- CaP<sub>2</sub>O<sub>6</sub> (P2<sub>1</sub>/c): r²SCAN electron Frohlich coupling 2.80, electron polaron binding 187 meV, electron polaron mass 0.99 m_e, mean longitudinal polar phonon 64 meV
- PbO (Pnma): r²SCAN+rVV10 and r²SCAN electron Frohlich coupling 1.13, electron polaron binding 53 meV, electron polaron mass 0.38 m_e, hole Frohlich coupling 2.74, hole polaron binding 132 meV, hole polaron mass 3.2 m_e
- Ca<sub>2</sub>MgSb<sub>2</sub> (Cmc2<sub>1</sub>): r²SCAN+rVV10 and r²SCAN electron Frohlich coupling 0.747, electron polaron binding 18 meV, electron polaron mass 0.36 m_e, hole Frohlich coupling 0.750, hole polaron binding 19 meV, hole polaron mass 0.42 m_e
- ordered Ga<sub>0.25</sub>Al<sub>0.75</sub>P (P-43m): r²SCAN electron Frohlich coupling 0.341, electron polaron binding 20 meV, electron polaron mass 0.65 m_e, hole Frohlich coupling 0.350, hole polaron binding 20 meV, hole polaron mass 0.65 m_e